Calculated properties

- thorium monoantimonide (Fm-3m), (111) face, terminated by half a plane of Sb, with Th beneath: r²SCAN+rVV10 work function 4.55 eV
- BaAg2MgV2O8 (P-3), Ag vacancy: r²SCAN with HSE06 band edges (remark: further charges may be stable) ZPL position for electron capture by a center of charge 0 3.49 eV, structural relaxation energy after a defect of charge 0 captures an electron 1.09 eV, mean phonon energy ħω for electron capture at q = 0 51 meV, lower-bound Huang-Rhys factor for capture of an electron by the defect with charge 0 21.5, peak photon energy emitted if electron capture by the 0 charge state is radiative 2.40 eV
- K3US4 (P2/c): r²SCAN+rVV10 shifted to the HSE06 gap calculated offset of the absorption onset above the band gap 0.56 eV, direct-transition absorption onset at α = 10 × 10⁴ cm⁻¹ 3.45 eV, linear absorption coefficient (direct transitions, 589 nm) 0.00 per μm, η_max of an ideal 0.5 μm thick solar cell (direct transitions only) 3.0 %
- LaNi2P2 (I4/mmm): PBEsol+DMFT max. long-lived d moment (PM state) 0.035 μB, max. d-shell μ_inst 0.978 μB, quasi-particle mass in units of the bare band mass 1.172
- Mg2Au3Zn (P4/mmm), (100) surface, ending in half a plane of Au over Mg2Zn: r²SCAN work function 4.46 eV
- Bi6MoO12 (R-3): HSE06, with r²SCAN's spin-orbit correction calculated absorber energy bandgap (Eg) in the photodiode 2.49 eV
- amorphous SiO2-Ta2O5 (molar ratio 85.1:14.9): HSE06 (remark: a learned potential made the glass) calculated E_gap (incl. tail states) 5.399 eV
- Ag5AuF6 (C2/m): r²SCAN E(VB) − E(VB−1) 0.14 eV
- ordered Sn0.5Ge2.5N4 (F-43m), on the lattice of SnSi5N8: GLLB-SC CBM effective mass 0.41 m_e
- AgAuP3 (C2/m): HSE06 with spin–orbit coupling intrinsic S(300 K) along the σ_max axis -671 μV/K, intrinsic S(600 K) along the σ_max axis -393 μV/K, intrinsic S(900 K) along the σ_max axis -299 μV/K, Seebeck coeff. (intrinsic, 2nd most conductive direction, 300 K) 11 μV/K, Seebeck coeff. (intrinsic, 2nd most conductive direction, 600 K) 47 μV/K, Seebeck coeff. (intrinsic, 2nd most conductive direction, 900 K) 66 μV/K
- Mn3Co4Ga (I4/mmm): r²SCAN density 8.54 g/cc, formation energy ΔEcp relative to the most competing phases 46 meV atom⁻¹, cohesive energy 4.09 eV/atom, total density of states (TDOS) at EF 0.62 per eV per atom
- NbPtGa2 (P4/mmm): r²SCAN elastic constant C11 242 GPa, elastic constant C12 163 GPa, elastic constant C13 137 GPa, elastic constant C33 237 GPa, elastic constant C44 67.6 GPa, elastic constant C66 65.1 GPa
- pseudobrookite ferric titanate: r²SCAN formation energy -2.27 eV/atom; vs lab value: formation enthalpy -1753.5 kJ/mol (pseudobrookite, 298 K)
- LiPb2MnO6 (R3): r²SCAN O 2p orbital occupancy per atom 4.9, occupied O 2p band centre relative to EF -3.56 eV
- CaAl2Te4 (P-42m): LDA lowest zone-centre optic mode frequency (negative when imaginary) 45.28 cm-1, one-third of the trace of the high-frequency dielectric tensor 6.402, static refractive index n(0) averaged over directions 2.530
- C5H9N2NaO6 (P-1): r²SCAN+rVV10 band-gap shift per unit pressure -80.1 meV/GPa, calculated slope of Eg versus the natural logarithm of volume 1.56 eV, calculated hydrostatic deformation potential of the lowest direct gap (dE/d ln V) 1.43 eV, bulk modulus −V(∂P/∂V) 19.5 GPa